First-principles data

Compound  Space group  Method  Result
rhombohedral Pt2PdFe  R3m  r²SCAN  bare conduction-electron plasma energy E_p 6.51 eV; smallest principal Drude plasma energy ħω_p 4.03 eV; −ε_1/ε_2 at 633 nm 0.53; total solar absorptance of an opaque surface 29 %; T_vis of a 10 nm film 20 %; hyperbolic window width 0.00 eV
orthorhombic Sn3AgLa2  Fmmm  r²SCAN  bare conduction-electron plasma energy E_p 2.47 eV; smallest principal Drude plasma energy ħω_p 2.22 eV; ħω of the lowest plasmon 12.30 eV; total solar absorptance of an opaque surface 48 %; T_vis of a 10 nm film 27 %; hyperbolic window width 0.00 eV
ScIr2Al  Fm-3m  r²SCAN  bare conduction-electron plasma energy E_p 1.67 eV; ħω of the lowest plasmon 17.86 eV; −ε_1/ε_2 at 633 nm 0.05; total solar absorptance of an opaque surface 44 %; T_vis of a 10 nm film 22 %; average interband ε₂ between 800 and 2500 nm 39
orthorhombic NiGd  Cmcm  r²SCAN  bare conduction-electron plasma energy E_p 4.22 eV; smallest principal Drude plasma energy ħω_p 3.35 eV; ħω of the lowest plasmon 12.74 eV; −ε_1/ε_2 at 633 nm 0.13; total solar absorptance of an opaque surface 41 %; T_vis of a 10 nm film 25 %
Rh4ZnAl5  P4/mmm  r²SCAN  bare conduction-electron plasma energy E_p 4.37 eV; smallest principal Drude plasma energy ħω_p 4.31 eV; ħω of the lowest plasmon 19.41 eV; −ε_1/ε_2 at 633 nm 0.16; total solar absorptance of an opaque surface 41 %; T_vis of a 10 nm film 27 %
Sr2PdPtGa4  Amm2  r²SCAN  bare conduction-electron plasma energy E_p 4.41 eV; smallest principal Drude plasma energy ħω_p 3.75 eV; ħω of the lowest plasmon 12.52 eV; −ε_1/ε_2 at 633 nm 0.68; total solar absorptance of an opaque surface 39 %; T_vis of a 10 nm film 40 %
hexagonal Sn6CaBa  P-6m2  r²SCAN  bare conduction-electron plasma energy E_p 5.18 eV; smallest principal Drude plasma energy ħω_p 3.05 eV; ħω of the lowest plasmon 11.96 eV; −ε_1/ε_2 at 633 nm 0.19; total solar absorptance of an opaque surface 34 %; T_vis of a 10 nm film 18 %
hexagonal CaSr2Si6  P6/mmm  r²SCAN  bare conduction-electron plasma energy E_p 5.71 eV; smallest principal Drude plasma energy ħω_p 3.30 eV; ħω of the lowest plasmon 2.52 eV; width of the transparency window above the plasmon 0.00 eV; −ε_1/ε_2 at 633 nm 2.1; total solar absorptance of an opaque surface 36 %
hexagonal Zn3PtPd2Mg3  P-62m  r²SCAN  bare conduction-electron plasma energy E_p 6.04 eV; smallest principal Drude plasma energy ħω_p 5.48 eV; ħω of the lowest plasmon 12.28 eV; −ε_1/ε_2 at 633 nm 0.91; total solar absorptance of an opaque surface 30 %; T_vis of a 10 nm film 39 %
Zr6CoZn2  P-62m  r²SCAN  bare conduction-electron plasma energy E_p 2.87 eV; smallest principal Drude plasma energy ħω_p 1.97 eV; ħω of the lowest plasmon 16.14 eV; −ε_1/ε_2 at 633 nm 0.05; total solar absorptance of an opaque surface 39 %; T_vis of a 10 nm film 21 %
monoclinic Ir2La6Se3S  C2/m  r2SCAN+rVV10  bare conduction-electron plasma energy E_p 2.05 eV; smallest principal Drude plasma energy ħω_p 1.49 eV; ħω of the lowest plasmon 11.62 eV; total solar absorptance of an opaque surface 63 %; T_vis of a 10 nm film 63 %; hyperbolic window width 0.00 eV
cubic Ru3Mg2La5  I213  r²SCAN  bare conduction-electron plasma energy E_p 1.48 eV; ħω of the lowest plasmon 10.93 eV; total solar absorptance of an opaque surface 42 %; T_vis of a 10 nm film 18 %; average interband ε₂ between 800 and 2500 nm 39
cubic Cu5Rh5B2  F-43m  r²SCAN  bare conduction-electron plasma energy E_p 1.66 eV; ħω of the lowest plasmon 21.26 eV; −ε_1/ε_2 at 633 nm 0.25; total solar absorptance of an opaque surface 35 %; T_vis of a 10 nm film 19 %; average interband ε₂ between 800 and 2500 nm 62
hexagonal Ta4C2SbAs  P-6m2  r²SCAN  bare conduction-electron plasma energy E_p 4.63 eV; ħω of the lowest plasmon 21.42 eV; −ε_1/ε_2 at 633 nm 0.11; total solar absorptance of an opaque surface 42 %; T_vis of a 10 nm film 21 %; hyperbolic window width 0.00 eV
Hf2V3Si4  P21/c  r²SCAN  bare conduction-electron plasma energy E_p 2.81 eV; smallest principal Drude plasma energy ħω_p 2.60 eV; ħω of the lowest plasmon 19.77 eV; total solar absorptance of an opaque surface 46 %; T_vis of a 10 nm film 27 %; hyperbolic window width 0.00 eV
orthorhombic Ru3MoNb4  Pmmm  r²SCAN  bare conduction-electron plasma energy E_p 4.59 eV; smallest principal Drude plasma energy ħω_p 3.62 eV; ħω of the lowest plasmon 10.59 eV; total solar absorptance of an opaque surface 37 %; T_vis of a 10 nm film 10 %; hyperbolic window width 0.00 eV